- MgCu6Al in P-6m2, hexagonal, neutral Al antisite on the Cu site (Al_{Cu}) (site 1 of 2), 24-atom host supercell: HSE (remark: doubtful) density of states within about 0.4 eV of the Fermi energy 0.268 states/eV per atom
- U4As3N4 in Amm2, orthorhombic: r²SCAN As 4p orbital occupancy per atom 3.3, centre of gravity of the occupied As 4p states with respect to the Fermi energy -2.87 eV, N 2p orbital occupancy per atom 3.6, centre of gravity of the occupied N 2p states with respect to the Fermi energy -3.95 eV
- Cu3Ag3In2 in R-3m, rhombohedral, 1/1 superlattice: MACE-MPA-0 (machine-learned potential) Voigt–Reuss–Hill shear modulus 25.99 GPa, VRH Young's modulus 70.96 GPa, Hill-averaged Poisson ratio 0.365, aggregate compressional wave velocity VP 3.647 km s⁻¹, isotropic aggregate VS 1.682 km s⁻¹, Debye temperature derived from elastic moduli 220.2 K
- P6_3mc CdSe(10-10) with a P2_12_12_1 Ag2SiO3(001) overlayer: r2SCAN+rVV10 work of separation (WoS) 1.29 J/m2, closest atomic contact across the interface 2.15 Å, dipole-induced potential shift at the interface 0.163 eV
- LiSr2SiO4F in P2_1/m, monoclinic: r²SCAN mean Bader effective charge QB of Li 0.91 e, mean Bader effective charge QB of Sr 1.64 e, mean Bader effective charge QB of Si 3.29 e, mean Bader effective charge QB of O -1.65 e, mean Bader effective charge QB of F -0.89 e
- ordered K2.75Li0.25MnO4 in I-42m, tetragonal: r2SCAN+U dNN(Mn–O) 1.69 Å, dNN(Li–O) 1.91 Å, dNN(K–O) 2.62 Å
- Cu2NiO2 in C2/c, monoclinic: r2SCAN+U magnetic moment per atom 0.00 μB per atom
- α-ZnSO4: r²SCAN volumetric mass density 3.92 g/cc, energy above the lowest-energy combination of other phases -49 meV per atom [lab value: density 3.883 g/cm³ (zinkosite, 298 K)]
- Ba5Ta2O10 in Cmc21: r²SCAN powder SHG coefficient 1.21 pm/V, largest nonlinear optical coefficient d with fundamental and second harmonic polarised in the same direction 1.71 pm/V, Miller's delta 0.048 pm/V
- perovskite KCuF3 in I4/mcm, tetragonal: BEEF-vdW unit-cell edge length a 6.103 Å, c-axis lattice parameter 7.997 Å [lab value: a = 5.855, c = 7.852 Å (tetragonal distorted perovskite, X-ray diffraction)]
- BaPm2PtO5 in P4/mbm: r²SCAN (remark: 4f levels left out) energy above the convex hull 0.0 meV per atom, volumetric mass density 8.69 g/cc, ΔEf with SOC -2.886 eV/atom
- WO2Cl2 in Pmc2_1, orthorhombic, vacancy on the Cl sublattice (V_{Cl}): r2SCAN+rVV10 with HSE06 band edges (remark: further charges may be stable) number of unpaired spins in charge state +1 0.00, number of unpaired spins in charge state 0 1
- ScPtZnIn in F-43m, cubic: r²SCAN ωp 4.81 eV, root-mean-square Fermi velocity 6.14 ×10⁵ m/s, figure of merit ρ0λ 13.7 ×10⁻¹⁶ Ω m²
- Y2Be2ZrO7 in P-42_1m, tetragonal: r²SCAN formation energy per atom -3.42 eV/atom
- Y4Sb3 in I-43d: r2SCAN+rVV10 maximum atomic magnetic moment μ_max 0.30 μB, saturation magnetic polarisation Js 0.16 T, unsigned degree of spin polarisation at EF 27 %, energy of the lowest non-ferromagnetic order relative to the ferromagnetic state 12 meV per magnetic atom
- SrThBr6 in Pmma, orthorhombic, Th antisite on the Sr site (Th_{Sr}): DD-RSH-CAM (remark: further charges may be stable) E(+/2+) - E_VBM 4.13 eV, E_CBM - E(+/2+) 0.70 eV
- BaMg3Ag in P63/mmc: r²SCAN atomic volume 28.3 Å³/atom
- AlTi2BiO6 in I4mm: PET-OMat-S (machine-learned potential) Voigt–Reuss–Hill shear modulus 39.58 GPa, VRH Young's modulus 105.2 GPa, elastic stiffness coefficient c11 163.5 GPa, elastic stiffness coefficient c12 89.62 GPa, elastic stiffness coefficient c13 69.04 GPa, elastic stiffness coefficient c33 143.1 GPa
- RhCu2Al4 in Cmmm, orthorhombic: GGA-PBEsol Debye temperature derived from elastic moduli 530.1 K
- CoAl3 in Cmcm, orthorhombic: BEEF-vdW density of states within about 0.2 eV of the Fermi energy 0.472 states/eV per atom
- C11H12Cl2N2OS in P-1, triclinic: r2SCAN+rVV10 atomic volume 10.7 Å³/atom
- Cs2Au2TiTe4 in C222, at 300 K: r2SCAN+rVV10 cubic anharmonic force as a percentage of the harmonic force at classical thermal displacements 24, percentage share of four-phonon interactions in the scattering of heat-conducting phonons 12, percentage of κ_lat carried by phonon coherences 13
- NiCoGeO4 in Imma, orthorhombic, absolute temperature 300 K: r2SCAN+U intragrain lattice thermal conductivity along a for a grain size of 100 nm 13 W/mK, lattice thermal conductivity along the b axis within a single 100 nm grain 14 W/mK, lattice thermal conductivity along the c axis within a single 100 nm grain 13 W/mK
- CoRu3 in P-6m2: GGA-PBEsol current-weighted electron mean free path at room temperature 6.4 nm, current spin polarization (majority spin positive) -2 %
- orthorhombic CaHfO3 in Pnma, (001) surface: r²SCAN E_vac − E_VBM 6.14 eV
- Rb2LiLuBr6 in Fm-3m, cubic: r2SCAN+rVV10 mean Rb Bader volume 30.2 Å^3, mean Li Bader volume 3.8 Å^3, mean Lu Bader volume 13.7 Å^3, mean Br Bader volume 39.0 Å^3
- ordered GeSe0.5S0.5 in Pmc2_1, orthorhombic, S antisite on the Se site (S_{Se}), under the most favorable growth conditions for the defect: r2SCAN+rVV10 with HSE06 band edges formation energy (EF = Eg/2) -0.10 eV
- C18H18ClNOS in P-1, triclinic: r2SCAN+rVV10 average electron effective mass 11.00 m_0
- Cs2CrCl6 in P6_3mc, hexagonal: r2SCAN+U+rVV10 Cs 5p orbital occupancy per atom 6.0, occupied Cs 5p band centre relative to the VBM -5.83 eV, Cr 3d orbital occupancy per atom 4.5, occupied Cr 3d band centre relative to the VBM -2.63 eV, Cl 3p orbital occupancy per atom 5.5, occupied Cl 3p band centre relative to the VBM -1.43 eV
- SrAg2Ga2 in P4/nmm, tetragonal: r²SCAN volume-normalized absorption cross section of a small nanosphere in water (400–700 nm) 31 μm²/μm³, volume-normalized absorption cross section of a small nanosphere in water (700–1350 nm) 3.6 μm²/μm³
- KNb3O8 in Cmcm, orthorhombic: r²SCAN K-site Vzz -1.72 ×10²¹ V/m², EFG asymmetry parameter η at the K site 0.05, K quadrupolar coupling magnitude 2.50 MHz, highest ν_NQR(K) 1.25 MHz
- BaMn3O4 in Cmmm, orthorhombic: r²SCAN (remark: doubtful) density of states within about 0.2 eV of the Fermi energy 0.357 states/eV per atom, DOS spin polarization near EF -7.56 %